DFT results

a test of r2SCAN+U's magnetic order (no splitting calculated) run on tetragonal CrGeO4 (I4_1md, #109) (remark: not an altermagnet) finished: average altermagnetic splitting ⟨ΔE⟩ from HSE06 = 0.000 eV
a test of r2SCAN+U's magnetic order (no splitting calculated) run on triclinic Cu3ZnV4O14 (P1, #1) (remark: not an altermagnet) finished: average altermagnetic splitting ⟨ΔE⟩ from HSE06 = 0.000 eV
a test of r2SCAN+U's magnetic order (no splitting calculated) run on monoclinic Mn(SO4)F (C2/c, #15) (remark: not an altermagnet) finished: average altermagnetic splitting ⟨ΔE⟩ from HSE06 = 0.000 eV
HSE06 hybrid DFT run on tetragonal FeInO2F2 (I4_1md, #109) finished: average altermagnetic splitting ⟨ΔE⟩ from HSE06 = 0.069 eV